monoclinic hafnium(IV) oxide, pair made of strontium replacing hafnium and strontium replacing hafnium by HSE => binding energy E_b for E_F = E_v + E_g/2 (positive means attraction) -0.69 eV, binding energy E_b for n-type limit, E_F = E_c (positive means attraction) -0.69 eV
Pd12Au3Sb (P4/mmm) by vdW-DF2 => density of electronic states g(E) within roughly 0.4 eV on either side of the Fermi level 1.063 states/eV per atom